DFT-r2SCAN run on Fe2CaAsP (space group P4/mmm, #123) finished: bulk modulus = 61 GPa
r2SCAN+rVV10 run on TlCsPo2 (space group I4/mcm, #140) finished: bulk modulus = 17 GPa
r2SCAN+rVV10 run on Mg4S5O18 (space group P-1, #2) finished: bulk modulus = 71 GPa
DFT-r2SCAN run on MnP-type PtSi finished: bulk modulus = 189 GPa
DFT-r2SCAN run on In3Cd5Rb2O10 (space group Pm, #6) finished: bulk modulus = 117 GPa
DFT-PBE run on NaOH (space group I4/m, #87) finished: bulk modulus = 18 GPa
DFT-r2SCAN run on Ta3IrS6 (space group P6_322, #182) finished: bulk modulus = 122 GPa
PET-OMat-S (machine-learned potential) run on rock-salt InN (space group Fm-3m, #225) finished: bulk modulus = 150 GPa; vs lab value: bulk modulus 170 GPa (rocksalt)
DFT-PBEsol run on ZnBeS2 (space group P3m1, #156) finished: bulk modulus = 85 GPa
DFT-PBEsol run on YLiS2 (space group R-3m, #166) finished: bulk modulus = 53 GPa
PET-OMAD-S (machine-learned potential) run on MoSiC2 (space group P63mc) finished: bulk modulus = 211 GPa
DFT-PBEsol run on MoTaC2 (space group P-6m2, #187) finished: bulk modulus = 340 GPa
DFT-PBEsol run on Lu3LaS4 (space group Pm-3m, #221) finished: bulk modulus = 105 GPa
EAM (force field) run on CuAl (space group P6_3/mmc, #194) (remark: doubtful: it relaxed to a cell whose proportions differ from the given one's by over 8%) finished: bulk modulus = 98 GPa
DFT-PBEsol run on AlCo2Ag (space group P4/mmm) finished: bulk modulus = 173 GPa
DFT-PBE run on Ca3GeAs (space group Pm-3m) finished: bulk modulus = 32 GPa